* hexagonal Sc₃Ag₃Ge₂Si (space group P-62m): r2SCAN principal component of the electric field gradient at the scandium site 0.85 ×10²¹ V/m², EFG asymmetry (Sc) 0.75, magnitude of CQ(Sc) 4.52 MHz, highest ν_NQR(Sc) 0.909 MHz, principal component of the electric field gradient at the silver site -0.67 ×10²¹ V/m², EFG asymmetry (Ag) 0.80
* RhSbAs (space group P21/c): r2SCAN principal component of the electric field gradient at the arsenic site -13.6 ×10²¹ V/m², EFG asymmetry (As) 0.73, magnitude of CQ(As) 102 MHz, highest ν_NQR(As) 55.5 MHz
* rhombohedral La₂RuZn₃ (space group R-3m): r2SCAN principal component of the electric field gradient at the lanthanum site -2.17 ×10²¹ V/m², EFG asymmetry (La) 0.00, magnitude of CQ(La) 10.8 MHz, highest ν_NQR(La) 2.31 MHz, principal component of the electric field gradient at the ruthenium site 0.27 ×10²¹ V/m², EFG asymmetry (Ru) 0.00
* rhombohedral K₃(B₁₂H₁₂)Cl (space group R-3m): r2SCAN principal component of the electric field gradient at the potassium site -1.14 ×10²¹ V/m², EFG asymmetry (K) 0.19, magnitude of CQ(K) 1.66 MHz, highest ν_NQR(K) 0.833 MHz, principal component of the electric field gradient at the chlorine site -0.70 ×10²¹ V/m², EFG asymmetry (Cl) 0.00
* orthorhombic magnesium dititanate (space group Cmcm): r2SCAN principal component of the electric field gradient at the magnesium site -0.41 ×10²¹ V/m², EFG asymmetry (Mg) 1, magnitude of CQ(Mg) 2.00 MHz, highest ν_NQR(Mg) 0.528 MHz, principal component of the electric field gradient at the titanium site 1.88 ×10²¹ V/m², EFG asymmetry (Ti) 0.68
* cubic Rb₃TaTe₄ (space group I-43m): r²SCAN+rVV10 principal component of the electric field gradient at the rubidium site -5.32 ×10²¹ V/m², EFG asymmetry (Rb) 0.00, magnitude of CQ(Rb) 17.2 MHz, highest ν_NQR(Rb) 8.58 MHz, principal component of the electric field gradient at the tantalum site 0.00 ×10²¹ V/m², principal component of the electric field gradient at the tellurium site 3.67 ×10²¹ V/m²
* orthorhombic SrCa₂Au₄ (space group Immm): r2SCAN principal component of the electric field gradient at the strontium site 2.57 ×10²¹ V/m², EFG asymmetry (Sr) 0.37, magnitude of CQ(Sr) 19.0 MHz, highest ν_NQR(Sr) 3.13 MHz, principal component of the electric field gradient at the calcium site 0.58 ×10²¹ V/m², EFG asymmetry (Ca) 0.68
* monoclinic MgCu₆Al₂ (space group C2/c): r2SCAN principal component of the electric field gradient at the magnesium site -0.29 ×10²¹ V/m², EFG asymmetry (Mg) 0.20, magnitude of CQ(Mg) 1.40 MHz, highest ν_NQR(Mg) 0.418 MHz, principal component of the electric field gradient at the aluminum site 0.41 ×10²¹ V/m², EFG asymmetry (Al) 0.92
* monoclinic C₁₉H₁₆N₄O (space group Cc): r²SCAN+rVV10 principal component of the electric field gradient at the oxygen site -12.8 ×10²¹ V/m², EFG asymmetry (O) 0.63, magnitude of CQ(O) 7.94 MHz, highest ν_NQR(O) 2.23 MHz
* monoclinic Sc₄SnAsSe₂ (space group P2/m): r2SCAN principal component of the electric field gradient at the tin site 3.63 ×10²¹ V/m², EFG asymmetry (Sn) 0.15, principal component of the electric field gradient at the arsenic site 0.77 ×10²¹ V/m², EFG asymmetry (As) 0.39, magnitude of CQ(As) 5.76 MHz, highest ν_NQR(As) 2.95 MHz
* monoclinic CsK₂ZrCl₈ (space group P2/m): r²SCAN+rVV10 principal component of the electric field gradient at the cesium site 2.20 ×10²¹ V/m², EFG asymmetry (Cs) 0.48, magnitude of CQ(Cs) 0.182 MHz, highest ν_NQR(Cs) 0.038 MHz, principal component of the electric field gradient at the potassium site -1.30 ×10²¹ V/m², EFG asymmetry (K) 0.55
* monoclinic SrLaCuTe₃ (space group P2₁/m): r²SCAN+rVV10 principal component of the electric field gradient at the strontium site -1.78 ×10²¹ V/m², EFG asymmetry (Sr) 0.78, magnitude of CQ(Sr) 13.2 MHz, highest ν_NQR(Sr) 2.08 MHz, principal component of the electric field gradient at the lanthanum site -1.96 ×10²¹ V/m², EFG asymmetry (La) 0.26
* orthorhombic RbCuCdF₆ (space group Imma): r2SCAN principal component of the electric field gradient at the rubidium site -1.63 ×10²¹ V/m², EFG asymmetry (Rb) 0.73, magnitude of CQ(Rb) 5.28 MHz, highest ν_NQR(Rb) 2.86 MHz, principal component of the electric field gradient at the copper site 5.70 ×10²¹ V/m², EFG asymmetry (Cu) 0.02
* orthorhombic V₅Fe₆Sn (space group Immm): r2SCAN principal component of the electric field gradient at the tin site -2.27 ×10²¹ V/m², EFG asymmetry (Sn) 0.00
* orthorhombic Nb₆Mo₅Co (space group Immm): r2SCAN principal component of the electric field gradient at the cobalt site 1.31 ×10²¹ V/m², EFG asymmetry (Co) 0.03, magnitude of CQ(Co) 13.3 MHz, highest ν_NQR(Co) 2.85 MHz
* tetragonal Sr₂IrZn₃Sn₄ (space group P-4m2): r2SCAN principal component of the electric field gradient at the strontium site -1.41 ×10²¹ V/m², EFG asymmetry (Sr) 0.52, magnitude of CQ(Sr) 10.4 MHz, highest ν_NQR(Sr) 1.69 MHz
* Sc8Ni2Rh (space group C2/m): r2SCAN principal component of the electric field gradient at the nickel site -2.59 ×10²¹ V/m², EFG asymmetry (Ni) 0.65, magnitude of CQ(Ni) 10.1 MHz, highest ν_NQR(Ni) 5.41 MHz, principal component of the electric field gradient at the rhodium site 5.73 ×10²¹ V/m², EFG asymmetry (Rh) 0.60
* scheelite-type calcium molybdate: r2SCAN principal component of the electric field gradient at the calcium site -1.24 ×10²¹ V/m², EFG asymmetry (Ca) 0.00, magnitude of CQ(Ca) 1.23 MHz, highest ν_NQR(Ca) 0.263 MHz, principal component of the electric field gradient at the molybdenum site 6.52 ×10²¹ V/m², EFG asymmetry (Mo) 0.00
* rhombohedral BaCo₁₂B₆ (space group R-3m): r2SCAN principal component of the electric field gradient at the barium site 7.26 ×10²¹ V/m², EFG asymmetry (Ba) 0.00, magnitude of CQ(Ba) 41.4 MHz, highest ν_NQR(Ba) 20.7 MHz, principal component of the electric field gradient at the boron site 0.67 ×10²¹ V/m², EFG asymmetry (B) 0.44
* monoclinic SnIrS₃ (space group P2₁/m): r²SCAN+rVV10 principal component of the electric field gradient at the tin site -4.91 ×10²¹ V/m², EFG asymmetry (Sn) 0.36
* Ca2Au5Si (space group I4mm): r2SCAN principal component of the electric field gradient at the calcium site 3.06 ×10²¹ V/m², EFG asymmetry (Ca) 0.41, magnitude of CQ(Ca) 3.02 MHz, highest ν_NQR(Ca) 0.636 MHz, EFG asymmetry (Si) 0.00
* Tl2AgGeCl5 (space group Cmc21): r²SCAN+rVV10 principal component of the electric field gradient at the silver site 7.99 ×10²¹ V/m², EFG asymmetry (Ag) 0.46, principal component of the electric field gradient at the germanium site -9.25 ×10²¹ V/m², EFG asymmetry (Ge) 0.18, magnitude of CQ(Ge) 43.9 MHz, highest ν_NQR(Ge) 7.29 MHz
* monoclinic La₄GePSe₂ (space group P2/m): r²SCAN+rVV10 principal component of the electric field gradient at the germanium site 0.86 ×10²¹ V/m², EFG asymmetry (Ge) 0.28, magnitude of CQ(Ge) 4.06 MHz, highest ν_NQR(Ge) 0.672 MHz, principal component of the electric field gradient at the phosphorus site 0.64 ×10²¹ V/m², EFG asymmetry (P) 0.61
* monoclinic PbIn₂PaCl₈ (space group P2/m): r²SCAN+rVV10 principal component of the electric field gradient at the lead site -23.8 ×10²¹ V/m², EFG asymmetry (Pb) 0.66, principal component of the electric field gradient at the indium site 7.79 ×10²¹ V/m², EFG asymmetry (In) 0.25, magnitude of CQ(In) 145 MHz, highest ν_NQR(In) 24.1 MHz
* LiInW2O8 (space group C2/c): r2SCAN principal component of the electric field gradient at the lithium site 0.061 ×10²¹ V/m², EFG asymmetry (Li) 0.71, magnitude of CQ(Li) 0.059 MHz, highest ν_NQR(Li) 0.032 MHz, principal component of the electric field gradient at the indium site 3.59 ×10²¹ V/m², EFG asymmetry (In) 0.56
* tetragonal MgRuTaO₆ (space group P4₂nm): r2SCAN principal component of the electric field gradient at the magnesium site 0.41 ×10²¹ V/m², EFG asymmetry (Mg) 0.84, magnitude of CQ(Mg) 1.99 MHz, highest ν_NQR(Mg) 0.540 MHz, principal component of the electric field gradient at the ruthenium site -0.70 ×10²¹ V/m², EFG asymmetry (Ru) 0.31
* tetragonal Ti₄Ni₄Ge₇ (space group I4/mmm): r2SCAN principal component of the electric field gradient at the nickel site -2.62 ×10²¹ V/m², EFG asymmetry (Ni) 0.23, magnitude of CQ(Ni) 10.3 MHz, highest ν_NQR(Ni) 5.18 MHz
* monoclinic EuZnB₅O₁₀ (space group P2₁/c): r2SCAN principal component of the electric field gradient at the zinc site 5.02 ×10²¹ V/m², EFG asymmetry (Zn) 0.41, magnitude of CQ(Zn) 14.8 MHz, highest ν_NQR(Zn) 4.31 MHz
* tetragonal NaPuWO₄(SeO₄) (space group I-4): r²SCAN+U principal component of the electric field gradient at the selenium site 2.35 ×10²¹ V/m², EFG asymmetry (Se) 0.14
* orthorhombic CuHgSeCl (space group Pbam): r2SCAN principal component of the electric field gradient at the chlorine site 7.55 ×10²¹ V/m², EFG asymmetry (Cl) 0.19, magnitude of CQ(Cl) 14.9 MHz, highest ν_NQR(Cl) 7.50 MHz
* triclinic Sm₂Co(SO₄)₂(TeO₃)₂ (space group P-1): r²SCAN+U principal component of the electric field gradient at the cobalt site 10.2 ×10²¹ V/m², EFG asymmetry (Co) 0.45, magnitude of CQ(Co) 104 MHz, highest ν_NQR(Co) 21.8 MHz, principal component of the electric field gradient at the tellurium site -48.8 ×10²¹ V/m², EFG asymmetry (Te) 0.13
* cubic EuPdH₃ (space group Pm-3m): r2SCAN principal component of the electric field gradient at the europium site 0.00 ×10²¹ V/m², principal component of the electric field gradient at the palladium site 0.00 ×10²¹ V/m², principal component of the electric field gradient at the hydrogen site 0.30 ×10²¹ V/m², EFG asymmetry (H) 0.00, magnitude of CQ(H) 0.021 MHz, highest ν_NQR(H) 0.015 MHz